Task: estimate the PBEsol result for Mg2ScPd3 (space group P4/mmm, #123) (remark: doubtful: the k-mesh, or the interpolation on it, may be too coarse).
Answer: elastic constant C11 117.1 GPa, elastic constant C12 101.4 GPa, elastic constant C13 114.7 GPa and elastic constant C33 86.51 GPa

Q: What does B3LYP give for C16 Zr2Ni (space group I4/mcm) (remark: from a calculation that gave no moduli)?
A: The elastic constant C11 is 148 GPa, the elastic constant C12 is 147 GPa, the elastic constant C13 is 80.7 GPa, the elastic constant C33 is 156 GPa, the elastic constant C44 is 14.2 GPa and the elastic constant C66 is -0.2 GPa.
Measurements on it find a C11 of 154.77 GPa (single crystal, 293 K), a C12 of 128.2 GPa (single crystal, 293 K), a C13 of 85.7 GPa (single crystal, 293 K), a C33 of 144.8 GPa (single crystal, 293 K), a C44 of 23.99 GPa (single crystal, 293 K) and a C66 of 9.66 GPa (single crystal, 293 K).

Task: estimate the HISS result for MgPb3O4 (space group P-43m, #215) (remark: doubtful: the cell is unstable against strain in DFT).
Answer: elastic constant C11 96.76 GPa, elastic constant C12 77.01 GPa and elastic constant C44 -119.0 GPa

Q: What does r²SCAN give for CoFeAs (space group F-43m) (remark: doubtful: the cell is unstable against strain in DFT)?
A: The elastic constant C11 is 79.48 GPa, the elastic constant C12 is 165.2 GPa and the elastic constant C44 is -14.60 GPa.

Task: estimate the r²SCANh result for inverse spinel MgIn2S4 (space group Imma, #74) (remark: in the model cell's axes, which needn't be the real crystal's).
Answer: elastic constant C11 133 GPa, elastic constant C12 38.6 GPa, elastic constant C13 66.2 GPa, elastic constant C33 99.9 GPa, elastic constant C44 43.4 GPa and elastic constant C66 16.8 GPa

Task: estimate the r²SCAN+rVV10 result for face-centered tetragonal In (remark: in the listed cell's axes, as a mean over any domains of the calculated Fm-3m structure; from a calculation that gave no moduli).
Answer: elastic constant C11 52.0 GPa, elastic constant C12 39.9 GPa, elastic constant C13 47.0 GPa, elastic constant C33 44.9 GPa, elastic constant C44 6.1 GPa and elastic constant C66 -1.05 GPa
Measurements on In (I4/mmm) find a C11 of 45.1 GPa (tetragonal, In type), a C12 of 39.5 GPa (single crystal, 293 K), a C13 of 41.51 GPa (bct, single crystal, 300 K), a C33 of 45.15 GPa (tetragonal, single crystal, 300 K, adiabatic), a C44 of 6.55 GPa (single crystal, 293 K) and a C66 of 12.2 GPa (single crystal, 293 K).